{"compound": "Co2Pt2Ni3", "space_group": "C2/m", "method": "hybrid DFT (HSE06)", "remark": "doubtful: it relaxed to a cell whose proportions differ from the given one's by over 8%", "cell volume V [Å³]": 181.6, "number of formula units Z": 2}
{"compound": "hexagonal Cs1 S2 Sc1", "space_group": "P6₃/mmc", "method": "hybrid DFT (HSE06)", "cell volume V (Z = 2) [Å³]": 206.3}
{"compound": "Ag4CuNiSn2", "space_group": "P-4m2", "method": "DFT (PBEsol)", "cell volume V [Å³]": 131.3, "number of atoms in the cell": 8}
{"compound": "Cd3GaSb3", "space_group": "Pca21", "method": "r2SCAN+rVV10", "cell volume V (Z = 4) [Å³]": 788.2}
{"compound": "monoclinic Al2 Os1 Pa1", "space_group": "P2₁/m", "method": "DFT (r2SCAN)", "cell volume V (8 atoms) [Å³]": 147.5, "volume per atom [Å³]": 18.44}
{"compound": "tetragonal Ge1 Ir1 Mn2", "space_group": "P4/mmm", "method": "DFT (r2SCAN)", "cell volume V [Å³]": 56.28, "number of formula units Z": 1}
{"compound": "cubic Mg6 O8 Ti1", "space_group": "Fm3̄m", "method": "PET-OMat-S (machine-learned potential)", "cell volume V (Z = 4) [Å³]": 619.3}
{"compound": "cubic H1 K3 Te1", "space_group": "Pm3̄m", "method": "hybrid DFT (HSE06)", "cell volume V [Å³]": 154.1, "number of atoms in the cell": 5}
{"compound": "cubic Co3 Eu3 Sb4", "space_group": "I4̄3d", "method": "PBE+U", "cell volume V [Å³]": 940.8, "number of formula units Z": 4}
{"compound": "cubic Li2 O1", "space_group": "Pn3̄m", "method": "DFT (PBE)", "cell volume V (Z = 2) [Å³]": 72.38}
{"compound": "orthorhombic Ba1 In2 Se4", "space_group": "Pnma", "method": "DFT (r2SCAN)", "cell volume V [Å³]": 760.5, "number of atoms in the cell": 28}
{"compound": "orthorhombic K3 Nb1 Se2 Te2", "space_group": "Fmm2", "method": "DFT (r2SCAN)", "cell volume V [Å³]": 1168, "number of formula units Z": 4}
{"compound": "triclinic Hg1 S1 Se2 Zn2", "space_group": "P1", "method": "DFT-LDA", "cell volume V (6 atoms) [Å³]": 135.3}
{"compound": "tetragonal Sn1 Te1 Zr1", "space_group": "P4/nmm", "method": "DFT (r2SCAN)", "cell volume V (6 atoms) [Å³]": 147.3}
{"compound": "hexagonal Ga3 Lu1", "space_group": "P6₃/mmc", "method": "DFT (r2SCAN)", "cell volume V [Å³]": 145.4, "number of formula units Z": 2}
{"compound": "cubic Si", "space_group": "Ia3̄", "method": "DFT-LDA", "cell volume V [Å³]": 283.8, "number of atoms in the cell": 16}
{"compound": "hexagonal Nb4 Se8 Ti1", "space_group": "P6₃/mmc", "method": "r2SCAN+rVV10", "cell volume V [Å³]": 534.8, "number of atoms in the cell": 26}
{"compound": "rhombohedral B2 In2 P1 Sb3", "space_group": "R3m", "method": "DFT (PBEsol)", "cell volume V (hexagonal axes) [Å³]": 1070, "number of formula units Z": 6}
{"compound": "rhombohedral B6 La1 Y2", "space_group": "R3̄m", "method": "HSEsol", "cell volume V (hexagonal axes, 27 atoms) [Å³]": 337.6}
{"compound": "monoclinic K1 S4 Si1 Y1", "space_group": "P2₁", "method": "hybrid DFT (HSE06)", "cell volume V (Z = 2) [Å³]": 351.1}
{"compound": "tetragonal Cu2 Ga7 Rh1", "space_group": "P4/mnc", "method": "DFT (r2SCAN)", "cell volume V [Å³]": 612.4, "number of formula units Z": 4}
{"compound": "trigonal Ca2 Cl6 Pb1", "space_group": "P3̄1c", "method": "PET-OMAD-S+D3(BJ) (machine-learned potential)", "cell volume V (Z = 2) [Å³]": 481.1, "volume per atom [Å³]": 26.73}
{"compound": "orthorhombic Cs4 Pb2 Sn7", "space_group": "Imm2", "method": "DFT (r2SCAN)", "cell volume V (Z = 2) [Å³]": 1211}
{"compound": "wurtzstannite Cu₂ZnSiSe₄", "method": "DFT (PBEsol)", "cell volume V (Z = 2) [Å³]": 332.7}
{"compound": "orthorhombic Ga1 Pd2", "space_group": "Pnma", "method": "DFT (r2SCAN)", "cell volume V (12 atoms) [Å³]": 175.4}
{"compound": "Hf2Au3In3", "space_group": "Amm2", "method": "DFT (PBE)", "cell volume V [Å³]": 327.6, "number of formula units Z": 2, "volume per atom [Å³]": 20.47}
{"compound": "cubic Ni2 Sn1 Ti1", "space_group": "Fm3̄m", "method": "SevenNet-l3i5 (machine-learned potential)", "cell volume V [Å³]": 228.4, "number of formula units Z": 4}
{"compound": "tetragonal In4 Mg1 Ni1", "space_group": "I4/mcm", "method": "r2SCAN+rVV10", "cell volume V [Å³]": 500.4, "number of formula units Z": 4}
{"compound": "tetragonal Ir3 Mg4 Pd3 Ta2", "space_group": "P4/mmm", "method": "rev-vdW-DF2", "cell volume V [Å³]": 187.0, "number of atoms in the cell": 12}
{"compound": "tetragonal Mg1 Mo1 Pd6", "space_group": "P4/mmm", "method": "DFT (r2SCAN)", "cell volume V [Å³]": 119.9, "number of atoms in the cell": 8}
{"compound": "monoclinic Al4 Ga1 In1 Te6", "space_group": "Cm", "method": "r2SCAN+D4", "cell volume V [Å³]": 781.9, "number of atoms in the cell": 24, "volume per atom [Å³]": 32.58}
{"compound": "orthorhombic B1 P1", "space_group": "Fmm2", "method": "DFT-LDA", "cell volume V [Å³]": 128.0, "number of atoms in the cell": 8}